1. CaLaPd4Ge2 (calcium lanthanum palladium germanide) (space group P-6m2): r2SCAN number of 5d electrons per lanthanum atom in filled states 1.9, occupied La 5d band centre relative to E_F -2.65 eV, number of 4f electrons per lanthanum atom in filled states 0.2, occupied La 4f band centre relative to E_F -2.15 eV, number of 4d electrons per palladium atom in filled states 9.3, occupied Pd 4d band centre relative to E_F -3.38 eV
2. a-La–Si–Mg–Ti–O–N (14.8 at.% La, 14.8 at.% Si, 9 at.% Mg, 2.5 at.% Ti, 45.4 at.% O and 13.6 at.% N): r2SCAN (remark: a learned potential made the glass) ΔE_f -2.797 eV per atom